First-principles data

formula	space group	theory	⟨q_Bader⟩(Ca) [e]	⟨q_Bader⟩(Co) [e]	⟨q_Bader⟩(Ga) [e]
CaCo3Ga2	P6/mmm	r2SCAN meta-GGA	1.35	-0.30	-0.23